- Cu3La3Sb4 (I-43d, #220): r²SCAN with spin–orbit coupling (remark: The undoped crystal's own electrons and holes change the coefficient by 10 μV/K or more up to 10¹⁹ per cm³ at 600 K and up to 10²⁰ at 900 K, and the second set's often at heavier doping and lower temperature too. Those values, of which some even have their sign reversed, hang on the gap, and on giving electrons and holes the same relaxation time. r2SCAN usually makes a gap too narrow. HSE06 gives these bands a gap of 0.40 eV) intrinsic Seebeck coefficient at 300 K -248 μV K⁻¹, intrinsic Seebeck coefficient at 600 K -143 μV K⁻¹, intrinsic Seebeck coefficient at 900 K -98 μV K⁻¹
- AuCu3S2 (P1, #1): r²SCAN single-crystal elastic constant C11 114 GPa, single-crystal elastic constant C12 51.2 GPa, single-crystal elastic constant C13 67.6 GPa, single-crystal elastic constant C22 62.4 GPa, single-crystal elastic constant C23 64.1 GPa, single-crystal elastic constant C33 115 GPa
- Al2MgSe4 (I-42m, #121), at 300 K: r²SCAN+rVV10 frequency at 50% cumulative lattice thermal conductivity for 100 nm grains 68 cm-1, frequency at 90% cumulative lattice thermal conductivity for 100 nm grains 120 cm-1
- Sc8Si3Te4S (R-3m): r²SCAN interband ε2 averaged over 800–2500 nm 8.4
- Ir2GeSb (P21/m): r²SCAN shear elastic modulus 75 GPa, modulus of elasticity in tension 198 GPa
- Sr0.1Ca0.9MoO4 (I41/a, #88), random mixed crystal: HSE06 conduction band edge near k = (0.35, 0.54, 0) relative to the VBM 5.26 eV
- Ti2ZnSrO6(010) (C2/c, #15), terminated by Zn over 2 O and Sr: r²SCAN surface energy 0.9 J/m²
- In2ZnTe2S2 (P1, #1), positive charge carriers (holes): r²SCAN with spin–orbit coupling thermopower at 300 K for a doping level of 1e+18 cm⁻³ 455 μV K⁻¹, thermopower at 300 K for a doping level of 1e+19 cm⁻³ 263 μV K⁻¹, thermopower at 300 K for a doping level of 1e+20 cm⁻³ 110 μV K⁻¹, thermopower at 300 K for a doping level of 1e+21 cm⁻³ 37 μV K⁻¹
- Ca3Mg6SnGeSi3 (P63), (10-13) surface: r²SCAN (remark: may be polar) surface energy 0.9 J/m²
- CrSbS4 (C2/m, #12), antimony-121 Mössbauer spectra: r²SCAN+rVV10 Sb isomer shift δ (vs. InSb) 1.77 mm/s, nuclear quadrupole coupling constant of antimony 3.23 mm/s, antimony electric field gradient (Vzz) -7.36 ×10²¹ V/m², η of the EFG at Sb 0.22
- BaBi (P-6m2): AK13 average electron effective mass 0.14 m_0
- InIr2Ba2 (C2/c, #15): r²SCAN PDOS(EF) of barium 5d orbitals per eV per atom of Ba 0.24, PDOS(EF) of iridium 5d orbitals per eV per atom of Ir 0.42, PDOS(EF) of indium 5s orbitals per eV per atom of In 0.044, PDOS(EF) of indium 5p orbitals per eV per atom of In 0.58
- CaMg3Si4O12 (C2): r²SCAN (remark: signs depend on the cell's orientation) piezoelectric stress constant (e14) 0.16 C m⁻², piezoelectric stress constant (e16) 0.07 C m⁻², piezoelectric stress constant (e21) 0.19 C m⁻², piezoelectric stress constant (e22) 0.35 C m⁻², piezoelectric stress constant (e23) -0.08 C m⁻², piezoelectric stress constant (e25) 0.12 C m⁻²
- AcHAt2 (R3m, #160): HSE06 theoretical minimum direct band gap 3.88 eV, theoretical energy gap including spin-orbit interaction 3.11 eV, theoretical lowest direct bandgap including spin-orbit interaction 3.11 eV
- rock-salt terbium monobismuthide: r²SCAN+rVV10 dip position in the reflection spectrum 580 nm, dip reflectance 41 %
- half-Heusler VCoSn (F-43m): r²SCAN (remark: signs depend on the cell's orientation) Pockels tensor component r41 (electronic part) -1.13 pm/V